Computed values

We ran r²SCAN on Y<sub>4</sub>SnCBi (Cmcm) and found that its average atomic basin volume of yttrium from Bader analysis is 17.5 Å³, its average atomic basin volume of tin from Bader analysis is 48.7 Å³, its average atomic basin volume of carbon from Bader analysis is 18.4 Å³ and its average atomic basin volume of bismuth from Bader analysis is 47.9 Å³. We ran r²SCAN on In12Ga7Sn (R-3) and found that its average atomic basin volume of indium from Bader analysis is 25.0 Å³, its average atomic basin volume of gallium from Bader analysis is 22.2 Å³ and its average atomic basin volume of tin from Bader analysis is 26.1 Å³.